Calculated properties

[r2SCAN+rVV10] Ca3Bi2 (P-3m1) (remark: without LO-TO splitting): highest phonon wavenumber at q = 0 (without LO–TO splitting) = 186 1/cm
[PET-OMat-S (machine-learned potential)] MgCd3S2Se2 (R3m, no. 160) (remark: without LO-TO splitting): highest phonon wavenumber at q = 0 (without LO–TO splitting) = 279 1/cm